Calculated properties

At the r²SCAN level, Zr<sub>9</sub>O<sub>2</sub>N<sub>4</sub> (P-3c1, #165) shows a cell volume V (30 atoms) of 433.2 Å³.
At the vdW-DF-cx level, MgYLa<sub>2</sub>O (P4/mmm, #123) shows a cell volume V (5 atoms) of 123.2 Å³.
At the r²SCAN level, Sr<sub>4</sub>Pd<sub>3</sub>Cu (Pmm2, #25) shows a cell volume V (Z = 1) of 219.7 Å³.
According to r2SCAN+U, MnFe2O4 (Cmcm) has a cell volume V of 282.5 Å³ and a number of atoms in the cell of 28.
At the LDA level, PtPdAgSi (P4mm, #99) shows a cell volume V (4 atoms) of 57.25 Å³.
At the r2SCAN+rVV10 level, rhombohedral aluminium carbide shows a cell volume V (hexagonal axes, Z = 3) of 239.2 Å³ and a volume per atom of 11.39 Å³.
According to r2SCAN+rVV10, ZnBe<sub>2</sub>I<sub>4</sub>Br<sub>2</sub> (P4<sub>2</sub>/m, #84) has a cell volume V (18 atoms) of 577.6 Å³.
According to r²SCAN, U<sub>2</sub>PtSi<sub>3</sub> (Pmm2, #25) has a cell volume V (Z = 1) of 117.8 Å³.
According to MACE-MPA-0 (machine-learned potential), Ga<sub>4</sub>PN<sub>3</sub> (P-43m, #215) has a cell volume V of 110.5 Å³ and a number of formula units Z of 1.
According to r²SCAN, Sr<sub>2</sub>Fe<sub>3</sub>Al<sub>9</sub> (Cmcm, #63) has a cell volume V (Z = 4) of 1002 Å³.
According to GGA-PBEsol, Pd<sub>2</sub>In (Pnma, #62) has a cell volume V of 194.1 Å³, a number of atoms in the cell of 12 and a volume per atom of 16.18 Å³.
According to GGA-PBEsol, AuPd<sub>2</sub> (P-3m1, #164) has a cell volume V (3 atoms) of 46.12 Å³.
According to GGA-PBEsol, BiPd (P63/mmc) has a cell volume V (4 atoms) of 88.47 Å³ and a volume per atom of 22.12 Å³.
At the SevenNet-l3i5+D3(BJ) (machine-learned potential) level, SbScS2Te (Cm) shows a cell volume V of 491.2 Å³ and a number of atoms in the cell of 20.
According to r²SCAN, Ga<sub>2</sub>AlB<sub>2</sub>As<sub>5</sub> (Cm, #8) has a cell volume V of 377.0 Å³ and a number of formula units Z of 2.
According to PET-MAD-S 1.6 (machine-learned potential), NbTi<sub>2</sub>Mo (Fm-3m, #225) has a cell volume V of 265.1 Å³ and a number of atoms in the cell of 16.
At the HSE level, TiNbPd4 (Cmmm) shows a cell volume V (Z = 2) of 185.6 Å³ and a volume per atom of 15.47 Å³.
At the MACE-MPA-0 (machine-learned potential) level, Na3Ca2BiO6 (Fddd) shows a cell volume V of 1339 Å³ and a number of atoms in the cell of 96.
According to r²SCAN, KMnF4 (C2/c) has a cell volume V of 342.2 Å³ and a number of atoms in the cell of 24.
At the r2SCAN+D3(BJ)-ATM level, SrPdCuZn (R3m, #160) shows a cell volume V (hexagonal axes) of 252.9 Å³ and a number of atoms in the cell of 12.
According to MACE-MPA-0 (machine-learned potential), BaNi<sub>2</sub>P<sub>2</sub> (I4/mmm, #139) has a cell volume V of 186.6 Å³ and a number of atoms in the cell of 10.
According to r²SCAN, InGaP<sub>2</sub> (P-4m2, #115) has a cell volume V of 183.2 Å³ and a number of formula units Z of 2.
According to GGA-PBEsol, HfCu<sub>4</sub>Zn (F-43m, #216) has a cell volume V of 316.8 Å³ and a number of atoms in the cell of 24.
According to HSE, CuAgZnGeS<sub>4</sub> (I-4, #82) has a cell volume V of 324.7 Å³ and a number of formula units Z of 2.
According to AM05, LaYAuZn (F-43m) has a cell volume V (16 atoms) of 377.5 Å³ and a volume per atom of 23.59 Å³.
According to HSE, Y2ZnPtO6 (C2/m) has a cell volume V of 237.3 Å³, a number of formula units Z of 2 and a volume per atom of 11.87 Å³.
At the LDA level, MoB (I41/amd) shows a cell volume V of 160.6 Å³ and a number of atoms in the cell of 16.
According to HSE, rubidium zinc chloride (I4/mmm, #139) has a cell volume V of 407.3 Å³ and a number of formula units Z of 2.
At the MS-PBEl level, Ba<sub>4</sub>PTe<sub>2</sub>I (I4/mmm, #139) shows a cell volume V of 696.6 Å³ and a number of atoms in the cell of 16.
At the SCAN level, 2H-carborundum (P6<sub>3</sub>mc, #186) shows a cell volume V (Z = 2) of 41.19 Å³ and a volume per atom of 10.30 Å³.
According to PET-OMAD-S (machine-learned potential), InBiTe2 (R3m) has a cell volume V (hexagonal axes) of 393.3 Å³, a number of atoms in the cell of 12 and a volume per atom of 32.77 Å³.
According to GGA-PBE, W<sub>5</sub>Mo<sub>2</sub> (I4/mmm, #139) has a cell volume V (Z = 2) of 224.8 Å³ and a volume per atom of 16.06 Å³.